{"compound": "monoclinic KNaHgI4 (potassium sodium mercury iodide)", "space_group": "P21/m, No. 11", "method": "r²SCAN+rVV10", "energy above the convex hull [meV atom⁻¹]": 38, "cohesive energy Ec [eV per atom]": 2.24, "ρ [g/cm^3]": 4.65, "formation enthalpy with spin-orbit coupling [eV per atom]": -1.005}
{"compound": "orthorhombic TlCuZrF7 (thallium copper zirconium fluoride)", "space_group": "Cmcm, No. 63", "method": "r²SCAN+U", "energy above the convex hull [meV atom⁻¹]": 29, "ρ [g/cm^3]": 5.55, "formation enthalpy with spin-orbit coupling [eV per atom]": -2.970}
{"compound": "trigonal SrCrAsO6", "space_group": "P312, No. 149", "method": "r²SCAN+U", "energy above the convex hull [meV atom⁻¹]": 113, "ρ [g/cm^3]": 4.57}
{"compound": "rhombohedral NaAm3TaO6 (sodium americium tantalum oxide)", "space_group": "R-3c, No. 167", "method": "r2SCAN meta-GGA", "energy above the convex hull [meV atom⁻¹]": 12, "cohesive energy Ec [eV per atom]": 5.87, "ρ [g/cm^3]": 11, "formation enthalpy with spin-orbit coupling [eV per atom]": -2.846}
{"compound": "C12H28N6NiO6", "space_group": "P-1", "method": "r²SCAN+rVV10", "energy above the convex hull [meV atom⁻¹]": 266, "cohesive energy Ec [eV per atom]": 4.19, "ρ [g/cm^3]": 1.67}
{"compound": "orthorhombic Li4AsF", "space_group": "Cmc21, No. 36", "method": "r2SCAN meta-GGA", "energy above the convex hull [meV atom⁻¹]": 55, "cohesive energy Ec [eV per atom]": 3.23, "ρ [g/cm^3]": 2.57}
{"compound": "orthorhombic ErWB4 (erbium tungsten boride)", "space_group": "Pbam, No. 55", "method": "r2SCAN meta-GGA", "remark": "4f levels left out", "energy above the convex hull [meV atom⁻¹]": 0.0, "ρ [g/cm^3]": 10.47, "formation enthalpy with spin-orbit coupling [eV per atom]": -0.653}
{"compound": "Cs2PbCu2Cl6", "space_group": "C2/m", "method": "r²SCAN+rVV10", "energy above the convex hull [meV atom⁻¹]": 37, "cohesive energy Ec [eV per atom]": 3.37, "ρ [g/cm^3]": 4.11, "formation enthalpy with spin-orbit coupling [eV per atom]": -1.448}
{"compound": "triclinic BaFe(SeO4)2", "space_group": "P-1, No. 2", "method": "r²SCAN+U", "energy above the convex hull [meV atom⁻¹]": 66, "ρ [g/cm^3]": 4.75}
{"compound": "monoclinic RbCoScS3 (rubidium cobalt scandium sulfide)", "space_group": "P21/m, No. 11", "method": "r2SCAN meta-GGA", "energy above the convex hull [meV atom⁻¹]": 5, "cohesive energy Ec [eV per atom]": 4.55, "ρ [g/cm^3]": 3.25}
{"compound": "Ba9Ca3La4Fe8O30", "space_group": "P1", "method": "r²SCAN+U", "energy above the convex hull [meV atom⁻¹]": 0.0, "ρ [g/cm^3]": 5.71}
{"compound": "monoclinic KTlCoI4 (potassium thallium cobalt iodide)", "space_group": "P21/m, No. 11", "method": "r²SCAN+U+rVV10", "energy above the convex hull [meV atom⁻¹]": 4, "ρ [g/cm^3]": 4.91, "formation enthalpy with spin-orbit coupling [eV per atom]": -0.773}
{"compound": "cubic Fr2YInI6 (francium yttrium indium iodide)", "space_group": "Fm-3m, No. 225", "method": "r²SCAN+rVV10", "energy above the convex hull [meV atom⁻¹]": 45, "ρ [g/cm^3]": 4.79, "formation enthalpy with spin-orbit coupling [eV per atom]": -1.424}
{"compound": "monoclinic MnVF4 (manganese vanadium fluoride)", "space_group": "P21/c, No. 14", "method": "r²SCAN+U", "energy above the convex hull [meV atom⁻¹]": 2, "ρ [g/cm^3]": 3.92}
{"compound": "Li4YOsO6", "space_group": "C2", "method": "r2SCAN meta-GGA", "energy above the convex hull [meV atom⁻¹]": 35, "cohesive energy Ec [eV per atom]": 5.19, "ρ [g/cm^3]": 5.40, "formation enthalpy with spin-orbit coupling [eV per atom]": -2.228}
{"compound": "monoclinic NaCa2PuO6 (sodium calcium plutonium oxide)", "space_group": "P21/c, No. 14", "method": "r2SCAN meta-GGA", "energy above the convex hull [meV atom⁻¹]": 0.0, "cohesive energy Ec [eV per atom]": 5.34, "ρ [g/cm^3]": 5.42, "formation enthalpy with spin-orbit coupling [eV per atom]": -2.859}